Computed values

According to r²SCAN, hexagonal Nb7C3 (P63, no. 173) has a conventional cell volume (Z = 2) of 293.0 Å³. According to LDA, MgCd2S2Se (P1) has a conventional cell volume (12 atoms) of 232.2 Å³. According to r²SCAN+rVV10, triclinic Eu(H2PO4)2·H2O (P-1, no. 2) has a conventional cell volume of 393.8 Å³ and a number of atoms in the cell of 36. According to OFR2, rhombohedral RbYS2 (R3m, no. 160) has a conventional cell volume (hexagonal axes) of 319.5 Å³ and a number of atoms in the cell of 12.